Calculated properties

We ran r²SCAN on NiGa/AlN(0001) and found that its γ_int is 1.70 J/m^2.
We ran r²SCAN on WRh3/GaN(0001) and found that its γ_int is 1.46 J/m^2.
When NiSi2 on GaAs(001) is calculated with r²SCAN, the γ_int is 0.39 J/m^2.
When Mo3Si/Si(110), with segregated Bi is calculated with r²SCAN, the γ_int is 1.44 J/m^2.
We ran r²SCAN on TaRh3/GaAs(001) and found that its γ_int is 0.71 J/m^2.
When TaRh3/4H-SiC(0001) is calculated with r²SCAN, the γ_int is 1.02 J/m^2.